{"compound": "LiEu₂RuO₆", "space_group": "P2₁/c", "method": "r2SCAN shifted to the HSE06 gap", "computed absorption onset relative to the band gap [eV]": 0.03, "E_onset (direct absorption, α = 10/μm) [eV]": 2.59, "direct optical absorption coefficient α at λ = 589 nm [per μm]": 0.00, "ideal solar cell efficiency η (thickness L = 0.5 μm, direct absorption) [%]": 11.4}
{"compound": "WSi₂O₆", "space_group": "C2/c", "method": "r2SCAN+U shifted to the HSE06 gap", "computed absorption onset relative to the band gap [eV]": 0.14, "E_onset (direct absorption, α = 10/μm) [eV]": 4.87, "direct optical absorption coefficient α at λ = 589 nm [per μm]": 3.0, "ideal solar cell efficiency η (thickness L = 0.5 μm, direct absorption) [%]": 15.9}
{"compound": "K2NpGeTe4", "space_group": "P2/m", "method": "r2SCAN+rVV10 shifted to the HSE06 gap", "computed absorption onset relative to the band gap [eV]": 0.09, "E_onset (direct absorption, α = 10/μm) [eV]": 2.14, "direct optical absorption coefficient α at λ = 589 nm [per μm]": 9.0, "ideal solar cell efficiency η (thickness L = 0.5 μm, direct absorption) [%]": 27.5}
{"compound": "PdBrCl", "space_group": "P2₁/c", "method": "r2SCAN+rVV10 shifted to the HSE06 gap", "computed absorption onset relative to the band gap [eV]": 0.09, "E_onset (direct absorption, α = 10/μm) [eV]": 2.36, "direct optical absorption coefficient α at λ = 589 nm [per μm]": 0.00, "ideal solar cell efficiency η (thickness L = 0.5 μm, direct absorption) [%]": 15.0}
{"compound": "Cs₂Tl₂PtO₆", "space_group": "C2/m", "method": "r2SCAN shifted to the HSE06 gap", "computed absorption onset relative to the band gap [eV]": 0.52, "E_onset (direct absorption, α = 10/μm) [eV]": 3.22, "direct optical absorption coefficient α at λ = 589 nm [per μm]": 0.00, "ideal solar cell efficiency η (thickness L = 0.5 μm, direct absorption) [%]": 4.9}
{"compound": "ordered Rb₁.₅Li₀.₅PaTe₃", "space_group": "C2/m", "method": "r2SCAN+rVV10 shifted to the HSE06 gap", "computed absorption onset relative to the band gap [eV]": 0.01, "E_onset (direct absorption, α = 10/μm) [eV]": 3.69, "direct optical absorption coefficient α at λ = 589 nm [per μm]": 0.00, "ideal solar cell efficiency η (thickness L = 0.5 μm, direct absorption) [%]": 6.7}
{"compound": "BaCaBiH", "space_group": "P4/nmm", "method": "r2SCAN+rVV10 shifted to the HSE06 gap", "computed absorption onset relative to the band gap [eV]": 0.11, "E_onset (direct absorption, α = 10/μm) [eV]": 2.20, "direct optical absorption coefficient α at λ = 589 nm [per μm]": 6.9, "ideal solar cell efficiency η (thickness L = 0.5 μm, direct absorption) [%]": 27.2}
{"compound": "BaCeP2", "space_group": "R-3m", "method": "r2SCAN+rVV10 shifted to the HSE06 gap", "computed absorption onset relative to the band gap [eV]": 0.21, "E_onset (direct absorption, α = 10/μm) [eV]": 1.29, "direct optical absorption coefficient α at λ = 589 nm [per μm]": 53, "ideal solar cell efficiency η (thickness L = 0.5 μm, direct absorption) [%]": 25.9}